Computed values

AuSn₂ phase; r2SCAN; (V_compound − V_elements)/V_elements 1.76 %; formation energy -49.59 kJ/mol; energy above the convex hull of competing phases -12.39 kJ/mol; Young modulus 70.400 GPa; volume modulus of elasticity 67.3 GPa; polycrystalline shear modulus 26.5 GPa
Ni₂Ga₃ with cobalt occupying 4 out of 8 nickel sites; r2SCAN; (V_compound − V_elements)/V_elements -14.5 %; formation energy -0.307 eV/atom; energy above the convex hull of competing phases 0.0011 eV/atom
Ni₃Sn with gold occupying 5 out of 18 nickel sites; r2SCAN (remark: it fails the test of stability); (V_compound − V_elements)/V_elements -12.8 %; formation energy -0.0776 eV/atom; energy above the convex hull of competing phases 0.088 eV/atom
NiAl with platinum occupying 2 out of 10 nickel sites; r2SCAN; (V_compound − V_elements)/V_elements -10.0 %; formation energy -0.738 eV/atom; energy above the convex hull of competing phases 0.025 eV/atom
CuSn with 4/10 of the Cu sublattice occupied by Ni and 4/10 of the Sn sublattice by Sb; r2SCAN; (V_compound − V_elements)/V_elements -10.28 %; formation energy -0.1391 eV/atom; energy above the convex hull of competing phases -0.0054 eV/atom
AuIn₂ with 2/7 of the Au sublattice occupied by Fe and 4/14 of the In sublattice by Zn; r2SCAN (remark: it fails the test of stability); (V_compound − V_elements)/V_elements 3.66 %; formation energy -0.117 eV/atom; energy above the convex hull of competing phases 0.10 eV/atom
Cu₅Sn₄ with nickel occupying 6 out of 15 copper sites; r2SCAN; (V_compound − V_elements)/V_elements -9.07 %; formation energy -0.153 eV/atom; energy above the convex hull of competing phases -0.0089 eV/atom
Pt₃In₂ with zinc occupying 4 out of 8 indium sites; r2SCAN (remark: it fails the test of stability); (V_compound − V_elements)/V_elements 1.20 %; formation energy -0.479 eV/atom; energy above the convex hull of competing phases 0.084 eV/atom
Pd3In7; r2SCAN; (V_compound − V_elements)/V_elements -6.39 %; formation energy -447.7 kJ/mol; energy above the convex hull of competing phases -41.6 kJ/mol; Young modulus 122.300 GPa; volume modulus of elasticity 86.8 GPa; polycrystalline shear modulus 48.3 GPa
Au₃Zn with aluminum occupying 3 out of 8 zinc sites; r2SCAN; (V_compound − V_elements)/V_elements -1.27 %; formation energy -0.1796 eV/atom; energy above the convex hull of competing phases 0.0095 eV/atom
Cu5Zn8; r2SCAN; (V_compound − V_elements)/V_elements -3.48 %; formation energy -156.0 kJ/mol; energy above the convex hull of competing phases -51.7 kJ/mol; Young modulus 192.000 GPa; volume modulus of elasticity 125.7 GPa; polycrystalline shear modulus 77.1 GPa
Ag₉In₄ with copper occupying 18 out of 36 silver sites; r2SCAN; (V_compound − V_elements)/V_elements -7.64 %; formation energy -0.0174 eV/atom; energy above the convex hull of competing phases 0.0296 eV/atom
CuSn with nickel occupying 5 out of 10 copper sites; r2SCAN; (V_compound − V_elements)/V_elements -8.10 %; formation energy -0.172 eV/atom; energy above the convex hull of competing phases -0.0096 eV/atom
Pt₂Al₃ with gallium occupying 5 out of 12 aluminum sites; r2SCAN; (V_compound − V_elements)/V_elements -2.54 %; formation energy -0.905 eV/atom; energy above the convex hull of competing phases 0.016 eV/atom
Ag₃Sn with gold occupying 5 out of 18 silver sites; r2SCAN; (V_compound − V_elements)/V_elements -5.25 %; formation energy -0.0502 eV/atom; energy above the convex hull of competing phases 0.035 eV/atom
Ag₉In₄ with 14/36 of the Ag sublattice occupied by Pd and 6/16 of the In sublattice by Pb; r2SCAN; (V_compound − V_elements)/V_elements -7.26 %; formation energy -0.2207 eV/atom; energy above the convex hull of competing phases 0.0505 eV/atom
AuSn₄ phase; r2SCAN; (V_compound − V_elements)/V_elements -0.19 %; formation energy -34.60 kJ/mol; energy above the convex hull of competing phases 15.00 kJ/mol; Young modulus 40.300 GPa; volume modulus of elasticity 60.8 GPa; polycrystalline shear modulus 14.5 GPa
AgIn with 4/10 of the Ag sublattice occupied by Pt and 4/10 of the In sublattice by Ga; r2SCAN (remark: it fails the test of stability); (V_compound − V_elements)/V_elements -4.32 %; formation energy -0.256 eV/atom; energy above the convex hull of competing phases 0.13 eV/atom
Ni₂Ga with 3/16 of the Ni sublattice occupied by Pt and 2/8 of the Ga sublattice by In; r2SCAN (remark: it fails the test of stability); (V_compound − V_elements)/V_elements -13.3 %; formation energy -0.322 eV/atom; energy above the convex hull of competing phases 0.056 eV/atom
CuSn with Al on 1 of 10 Sn sites; r2SCAN; (V_compound − V_elements)/V_elements -3.87 %; formation energy -0.0467 eV/atom; energy above the convex hull of competing phases 0.031 eV/atom
Au₅Zn₈ phase; r2SCAN; (V_compound − V_elements)/V_elements -0.955 %; formation energy -230 kJ/mol; energy above the convex hull of competing phases 22 kJ/mol; Young modulus 145 GPa; volume modulus of elasticity 127 GPa; polycrystalline shear modulus 55 GPa
Ni₃In₇ with 1/6 of the Ni sublattice occupied by Pt and 3/14 of the In sublattice by Bi; r2SCAN (remark: it fails the test of stability); (V_compound − V_elements)/V_elements -11.33 %; formation energy -0.1394 eV/atom; energy above the convex hull of competing phases 0.0958 eV/atom
AuZn₃ with indium occupying 7 out of 24 zinc sites; r2SCAN (remark: it fails the test of stability); (V_compound − V_elements)/V_elements 0.786 %; formation energy -0.124 eV/atom; energy above the convex hull of competing phases 0.079 eV/atom
Au₁₀In₃ with aluminum occupying 2 out of 6 indium sites; r2SCAN; (V_compound − V_elements)/V_elements -5.17 %; formation energy -0.1505 eV/atom; energy above the convex hull of competing phases 0.0188 eV/atom
Pd₅Al with 8/20 of the Pd sublattice occupied by Zn and 1/4 of the Al sublattice by Sb; r2SCAN (remark: it fails the test of stability); (V_compound − V_elements)/V_elements -6.47 %; formation energy -0.595 eV/atom; energy above the convex hull of competing phases 0.077 eV/atom
Ag₉In₄ with gallium occupying 8 out of 16 indium sites; r2SCAN; (V_compound − V_elements)/V_elements -5.50 %; formation energy -0.0209 eV/atom; energy above the convex hull of competing phases 0.012 eV/atom
AuAl2; r2SCAN; (V_compound − V_elements)/V_elements 9.94 %; formation energy -139.8 kJ/mol; energy above the convex hull of competing phases -63 kJ/mol
AuSn4 with Pd on 1 of 4 Au sites; r2SCAN; (V_compound − V_elements)/V_elements -1.15 %; formation energy -0.118 eV/atom; energy above the convex hull of competing phases 0.022 eV/atom
Ag9In4 with Sb on 3 of 16 In sites; r2SCAN; (V_compound − V_elements)/V_elements -5.75 %; formation energy -0.0204 eV/atom; energy above the convex hull of competing phases 0.044 eV/atom
Ni2Ga with Pt on 3 of 16 Ni sites; r2SCAN; (V_compound − V_elements)/V_elements -13.6 %; formation energy -0.374 eV/atom; energy above the convex hull of competing phases 0.017 eV/atom
PdBi with platinum occupying 2 out of 10 palladium sites; r2SCAN; (V_compound − V_elements)/V_elements -12.4 %; formation energy -0.301 eV/atom; energy above the convex hull of competing phases -0.00054 eV/atom
Cu5Sn4 with Pb on 5 of 12 Sn sites; r2SCAN; (V_compound − V_elements)/V_elements -5.27 %; formation energy 0.0371 eV/atom; energy above the convex hull of competing phases 0.064 eV/atom